When MoV4S8 (space group No. 194) is calculated with r²SCAN, the bulk modulus is 78 GPa.

We ran GGA-PBEsol on SnMnCl6 (space group No. 149) (with the lattice vectors of MgSnCl6) and found that its bulk modulus is 36 GPa.